Q: What does hybrid DFT (HSE06) give for As at the Si position in CdSiP2 in #122?
A: The transition level above valence band (+1/0) is 1.57 eV, the transition level below conduction band (+1/0) is 0.44 eV, the transition level above valence band (0/-1) is 1.88 eV and the transition level below conduction band (0/-1) is 0.13 eV.

Q: What does r2SCAN with HSE06 band edges give for Ti vacancy in Cu2TiTe3 in C2/m?
A: The transition level above valence band (0/-1) is 0.01 eV, the transition level below conduction band (0/-1) is 0.38 eV, the transition level above valence band (-1/-2) is 0.05 eV and the transition level below conduction band (-1/-2) is 0.34 eV.

Q: What does r2SCAN with HSE06 band edges give for Zr on Y's site in Y3CuGeSe7 in P63?
A: The transition level above valence band (+1/0) is 1.65 eV and the transition level below conduction band (+1/0) is 0.41 eV.

Q: What does r2SCAN+rVV10 with HSE06 band edges give for Mn at the Th position in ThNBr in #129 (remark: further charges may be stable)?
A: The transition level above valence band (-1/-2) is 2.84 eV and the transition level below conduction band (-1/-2) is 0.79 eV.

Task: estimate the r2SCAN+rVV10 with HSE06 band edges result for Zr at the Bi position in Bi(HSeO3)(SeO3) in #9.
Answer: transition level above valence band (+1/-1) 2.62 eV and transition level below conduction band (+1/-1) 2.26 eV

Task: estimate the r2SCAN with HSE06 band edges result for H at an interstitial site in NbO2 in #14.
Answer: transition level above valence band (+1/-1) 0.99 eV and transition level below conduction band (+1/-1) 0.19 eV

Q: What does r2SCAN with HSE06 band edges give for Ba at the Cs position in Cs(NH3)NH2 in #62 (remark: further charges may be stable)?
A: The transition level above valence band (+1/0) is 3.81 eV and the transition level below conduction band (+1/0) is 0.12 eV.

Task: estimate the r2SCAN with HSE06 band edges result for S vacancy in NdEr3S6 in P21/m (site 2e at 0.48 0.25 0.11) (remark: further charges may be stable; 4f levels left out).
Answer: transition level above valence band (+2/+1) 1.64 eV, transition level below conduction band (+2/+1) 0.16 eV, transition level above valence band (+1/0) 1.76 eV and transition level below conduction band (+1/0) 0.04 eV

Task: estimate the hybrid DFT (HSE06) result for N on Se's site in Cu2HfSe3 in C2/m (site 4i at 0.08 0 0.83).
Answer: transition level above valence band (0/-1) 0.04 eV and transition level below conduction band (0/-1) 1.23 eV

Q: What does hybrid DFT (HSE06) give for C at the Sn position in rutile SnO2 in #136?
A: The transition level above valence band (+1/0) is 1.18 eV and the transition level below conduction band (+1/0) is 1.66 eV.

Q: What does PBE0 give for a pair made of a Si antisite on the N site and O at an interstitial site in beta-Si3N4 (remark: Si_N–O_i can rearrange into a lower defect)?
A: The transition level above valence band (-1/-3) is 5.26 eV.

Q: What does r2SCAN with HSE06 band edges give for interstitial H in Ti2RhIrAs2 in Pm?
A: The transition level above valence band (+1/-1) is 1.08 eV and the transition level below conduction band (+1/-1) is 0.65 eV.

Q: What does hybrid DFT (HSE06) give for H at an interstitial site in Li4UO5 in #87?
A: The transition level above valence band (+1/0) is 2.50 eV and the transition level below conduction band (+1/0) is 1.53 eV.

Q: What does r2SCAN with HSE06 band edges give for Ni at the Cu position in CuIn2PS2 in #119?
A: The transition level above valence band (+1/0) is 0.84 eV and the transition level below conduction band (+1/0) is 0.14 eV.

Q: What does PBE0 give for W on Hf's site in monoclinic HfO2 in P21/c?
A: The transition level above valence band (+2/+1) is 3.16 eV, the transition level above valence band (+1/0) is 3.85 eV and the transition level above valence band (0/-1) is 5.31 eV.

Q: What does hybrid DFT (HSE06) give for Si at the B position in Al3BC3 in #185 (4b site (1/3, 2/3, 0.26)) (remark: further charges may be stable)?
A: The transition level above valence band (+1/-1) is 1.03 eV, the transition level below conduction band (+1/-1) is 1.55 eV, the transition level above valence band (-1/-3) is 2.17 eV and the transition level below conduction band (-1/-3) is 0.41 eV.

Q: What does DFT (r2SCAN) give for As on C's site next to interstitial C in C in Fd-3m?
A: The transition level above valence band (+2/+1) is -0.40 eV, the transition level above valence band (+1/0) is 0.93 eV and the transition level above valence band (0/-1) is 3.72 eV.

Task: estimate the r2SCAN with HSE06 band edges result for a missing O atom in HfNb3O6 in #148 (Wyckoff site 18f, x = 0.02, y = 0.2, z = 0.67) (remark: further charges may be stable).
Answer: transition level above valence band (0/-1) 1.46 eV, transition level below conduction band (0/-1) 0.54 eV, transition level above valence band (-1/-2) 1.79 eV and transition level below conduction band (-1/-2) 0.22 eV

Task: estimate the DFT (r2SCAN) result for Te at the Ta position in melt-quenched amorphous O-Ta (28.6 at.% Ta, balance O) (average over sites) (remark: the same calculation in HSE06 failed its lab check; a learned potential made the glass).
Answer: transition level above valence band (+1/0) 2.27 eV, transition level above valence band (0/-1) 1.18 eV and transition level above valence band (+1/-1) 1.73 eV

Task: estimate the hybrid DFT (HSE06) result for F at the O position in Ra2In2O5 in #46 (Wyck. 8c, x/a = 0.01, y/b = 0.75, z/c = 0.25).
Answer: transition level above valence band (+1/0) 1.87 eV and transition level below conduction band (+1/0) 0.01 eV

Q: What does hybrid DFT (HSE06) give for Ag on Ga's site in AgGaGeS4 in I-4?
A: The transition level above valence band (+1/0) is 0.47 eV, the transition level below conduction band (+1/0) is 2.60 eV, the transition level above valence band (0/-1) is 0.81 eV, the transition level below conduction band (0/-1) is 2.26 eV, the transition level above valence band (-1/-2) is 1.39 eV and the transition level below conduction band (-1/-2) is 1.68 eV.

Q: What does DD-RSH-CAM give for interstitial H in BaMgO2 in P4/nmm?
A: The transition level above valence band (+1/-1) is 4.26 eV and the transition level below conduction band (+1/-1) is 1.40 eV.

Q: What does r2SCAN with HSE06 band edges give for an Y antisite on the Ta site in M'-type YTaO4 (remark: further charges may be stable)?
A: The transition level above valence band (-1/-2) is 1.68 eV and the transition level below conduction band (-1/-2) is 4.00 eV.

Task: estimate the hybrid DFT (HSE06) result for S vacancy in Cu2AlBS4 in I-4.
Answer: transition level above valence band (+2/0) 0.70 eV, transition level below conduction band (+2/0) 2.30 eV, transition level above valence band (0/-1) 2.29 eV, transition level below conduction band (0/-1) 0.72 eV, transition level above valence band (-1/-2) 2.76 eV and transition level below conduction band (-1/-2) 0.24 eV

Q: What does r2SCAN with HSE06 band edges give for Fe at the Mo position in BaMo4O8(PO4)2 in #121 (remark: further charges may be stable)?
A: The transition level above valence band (0/-1) is 1.20 eV and the transition level below conduction band (0/-1) is 2.01 eV.

Q: What does hybrid DFT (HSE06) give for a missing S atom in Ge4Se3S in #2?
A: The transition level above valence band (+2/0) is 0.51 eV, the transition level below conduction band (+2/0) is 0.95 eV, the transition level above valence band (0/-1) is 0.92 eV, the transition level below conduction band (0/-1) is 0.55 eV, the transition level above valence band (-1/-2) is 0.97 eV and the transition level below conduction band (-1/-2) is 0.50 eV.

Task: estimate the r2SCAN with HSE06 band edges result for Li at an interstitial site in MgF2 in #60.
Answer: transition level above valence band (+1/0) 9.41 eV and transition level below conduction band (+1/0) 0.25 eV

Task: estimate the DD-RSH-CAM result for P at the N position in beta-Ca3N2.
Answer: transition level above valence band (+1/0) 0.55 eV and transition level below conduction band (+1/0) 1.47 eV

Q: What does r2SCAN with HSE06 band edges give for C on P's site in LaAs2P3 in P21/m (site 4f at 0.38 0.59 0.02)?
A: The transition level above valence band (0/-1) is 0.02 eV and the transition level below conduction band (0/-1) is 0.07 eV.

Task: estimate the hybrid DFT (HSE06) result for F at the S position in wurtz-stannite AgCd2GaS4 (4b (0.23, 0.67, 0.61)) (remark: further charges may be stable).
Answer: transition level above valence band (+1/-1) 2.18 eV and transition level below conduction band (+1/-1) 0.05 eV

Task: estimate the r2SCAN+rVV10 with HSE06 band edges result for Si at the Al position in Cu2Al2Te3Se in #5.
Answer: transition level above valence band (+1/0) 1.32 eV, transition level below conduction band (+1/0) 0.72 eV, transition level above valence band (0/-1) 1.32 eV and transition level below conduction band (0/-1) 0.72 eV

Task: estimate the DD-RSH-CAM result for Mg at the Ga position in BaGaF5 in #19 (remark: further charges may be stable).
Answer: transition level above valence band (+1/0) 3.70 eV, transition level below conduction band (+1/0) 8.75 eV, transition level above valence band (0/-1) 4.27 eV and transition level below conduction band (0/-1) 8.18 eV